| compound | space group | case | functional | bulk modulus K [GPa] | experimental value |
|---|---|---|---|---|---|
| monoclinic U2O3Cl4 | No. 12 | - | r²SCAN+rVV10 | 31 | - |
| cubic ordered NaBr0.75Cl0.25 | No. 221 | - | PBEsol | 23 | - |
| tetragonal CuAl3 | No. 139 | - | PBEsol | 101 | - |
| orthorhombic silicon disulfide | - | biaxially strained by -2.4% in the (100) plane | PBE+D3(BJ) | 20 | - |
| ThIr | Cmcm | - | r2SCAN | 139 | - |
| B1 titanium carbide | - | - | PBEsol | 267 | bulk modulus = 242 GPa (rock-salt) |
| MgCu2 | P6/mmm | - | PET-OMat-S (machine-learned potential) | 80 | MgCu2 (Fd-3m): bulk modulus = 87.99 GPa (298 K, adiabatic) |
| cubic LiZnN (lithium zinc nitride) | No. 216 | - | PBE | 113 | - |
| tetragonal BaMg2F6 | No. 123 | - | r2SCAN | 77 | - |
| hexagonal HfV2NbN4 | No. 187 | - | r2SCAN | 310 | - |
| cubic niobium carbide | - | P = 2.5 GPa | PBEsol | 332 | NbC (NaCl type, Fm-3m) at ambient pressure: bulk modulus = 311 GPa |
| cubic AgMo3 | No. 221 | - | LDA | 257 | - |